Pb4Pt (Ccce) by EAM (force field) (remark: doubtful: it relaxed to a cell whose proportions differ from the given one's by over 8%) → cell volume 584.2 Å³, number of atoms in the cell 20
Cd3Se4Zn (P-43m) by GGA-PBEsol → volume of the unit cell 210.9 Å³, number of formula units Z 1
CoGaRuZr (F-43m) by PET-OMat-S (machine-learned potential) → volume of the conventional unit cell (16 atoms) 236.7 Å³
GaN2Sc (P3m1) by LDA → unit cell volume (12 atoms) 150.0 Å³, volume per atom 12.50 Å³